DFT results

Q: What does SevenNet-0 (machine-learned potential) give for Cu<sub>2</sub>CaAs<sub>2</sub> [P4/nmm, No. 129]?
A: The unit-cell volume is 179.6 Å³ and the number of atoms in the cell is 10.

Q: What does r²SCAN+rVV10 give for WV<sub>2</sub>Te<sub>6</sub> [C2/m, No. 12]?
A: The volume of the conventional unit cell (18 atoms) is 468.5 Å³.

Task: estimate the SevenNet-l3i5 (machine-learned potential) result for AlMoB MAB phase [Cmcm, No. 63].
Answer: unit cell volume (Z = 4) 140.9 Å³ and volume per atom 11.74 Å³

Q: What does r²SCAN+D3(BJ) give for MgCdZn3Se5 [R3m]?
A: The unit cell volume (hexagonal axes) is 725.2 Å³ and the number of formula units Z is 3.

Q: What does r²SCAN+rVV10 give for In<sub>2</sub>CoCuSe<sub>5</sub> [Cmcm, No. 63]?
A: The volume of the conventional unit cell is 775.8 Å³, the number of formula units Z is 4 and the volume per atom is 21.55 Å³.

Q: What does MACE-MPA-0 (machine-learned potential) give for α-BaZrP2O8 [C2/m]?
A: The conventional cell volume (Z = 2) is 378.6 Å³ and the volume per atom is 15.77 Å³.

Task: estimate the r²SCAN+rVV10 result for InAc<sub>2</sub>Se<sub>4</sub>Cl [C2/m, No. 12].
Answer: unit cell volume (Z = 2) 438.9 Å³ and volume per atom 27.43 Å³

Task: estimate the r²SCAN+rVV10 result for Pt2InGaAl [P3m1].
Answer: unit cell volume 86.10 Å³ and number of formula units Z 1

Q: What does HSEsol give for Rb<sub>2</sub>SiOSe<sub>2</sub> [C2/m, No. 12]?
A: The unit-cell volume is 722.2 Å³ and the number of atoms in the cell is 24.

Q: What does PET-MAD-S 1.6+D3(BJ) (machine-learned potential) give for GaSc<sub>2</sub>B<sub>3</sub>N<sub>6</sub> [Cm, No. 8]?
A: The unit-cell volume (24 atoms) is 240.8 Å³.

Task: estimate the LC-ωPBE result for tetragonal HfO<sub>2</sub>.
Answer: cell volume V (6 atoms) 64.59 Å³

Task: estimate the r²SCAN+rVV10 result for GaSe<sub>2</sub> [P-1, No. 2].
Answer: volume of the conventional unit cell 153.8 Å³ and number of formula units Z 2

Task: estimate the HSE06 result for AlRhIrW [I4/mmm, No. 139].
Answer: conventional cell volume 221.7 Å³ and number of formula units Z 4

Q: What does r2SCAN give for Ge3TeO9 [P21/c]?
A: The unit cell volume (52 atoms) is 799.8 Å³.

Q: What does r²SCAN+rVV10 give for ZrCu<sub>2</sub>Br<sub>6</sub> [Cm, No. 8]?
A: The volume of the unit cell (Z = 2) is 491.4 Å³.

Q: What does r2SCAN give for GaFeMn<sub>4</sub> [C2/m, No. 12]?
A: The conventional cell volume is 159.8 Å³ and the number of formula units Z is 2.

Task: estimate the r2SCAN result for BiCa<sub>4</sub>Te<sub>2</sub>Br [P2, No. 3].
Answer: volume of the unit cell 518.5 Å³ and number of formula units Z 2

Q: What does r2SCAN give for Al<sub>2</sub>CaTe<sub>4</sub> [I422, No. 97]?
A: The volume of the unit cell is 449.3 Å³ and the number of atoms in the cell is 14.

Task: estimate the r2SCAN result for ScNiC2 [Amm2].
Answer: conventional cell volume 84.59 Å³ and number of formula units Z 2

Task: estimate the r2SCAN result for CrCa<sub>3</sub>N<sub>3</sub> [Cmcm, No. 63].
Answer: unit cell volume 432.0 Å³, number of formula units Z 4 and volume per atom 15.43 Å³

Task: estimate the r²SCAN+rVV10 result for CsI<sub>2</sub>Br [Pnma, No. 62].
Answer: volume of the conventional unit cell 680.6 Å³ and number of formula units Z 4

Task: estimate the PET-OMat-S (machine-learned potential) result for Sn<sub>2</sub>ZnTm [P4/nmm, No. 129].
Answer: unit cell volume 183.7 Å³ and number of atoms in the cell 8

Q: What does LDA give for Cd2MgSe3 [Imm2]?
A: The unit cell volume (Z = 2) is 317.8 Å³.

Q: What does PBE give for CuNi<sub>2</sub>Ti [Fm-3m, No. 225]?
A: The cell volume (16 atoms) is 196.8 Å³ and the volume per atom is 12.30 Å³.